r²SCAN with HSE06 band edges gives Al on Mg's site in Ag2MgSnS4 (P-42m) (in the growth that favours it most) (remark: further charges may be stable) a defect formation energy ΔH_D,q (q = +1, E_F = E_V) of -0.44 eV and a defect formation energy ΔH_D,q (q = -1, E_F = E_V) of 2.71 eV. r2SCAN meta-GGA gives Mn4FeAl5 (P4/m) a magnetization M of 0.00 μB/atom.